At the LDA level, the indium aluminum telluride InAlTe2 (space group Cm) shows a volume of the unit cell of 469.9 Å³ and a number of formula units Z of 4.